DFT results

compound & space group & system & theory & enthalpy of formation [eV/atom] \\
\hline
trigonal rubidium mercury titanium fluoride RbHg$_2$TiF$_6$ & P312 & - & r2SCAN+U & -2.71 \\
monoclinic Ca$_5$Hg$_3$O$_4$Br$_8$ & Pm & - & r2SCAN+rVV10 & -1.90 \\
thallium copper iron sulfide (TlCuFe2S4) & #8 & - & r²SCAN & -0.50 \\
tetragonal Na-Pd compound Na$_2$Pd & I4/mmm & no spin & r²SCAN & -0.01 \\